Simulation summary

CoSnSi [F-43m] | PBEsol+DMFT | Sommerfeld coefficient γ: 4.053 mJ/(mol K²)
MoRhIr2 [Amm2] | r²SCAN | hull distance: 0.0 meV/atom | cohesive energy Ec: 6.67 eV/atom | DOS(EF): 0.63 per eV per atom | bare electronic specific heat coefficient γ: 5.92 mJ/(mol K²) | crystal density: 16.99 g cm⁻³ | formation energy with SOC: -0.335 eV/atom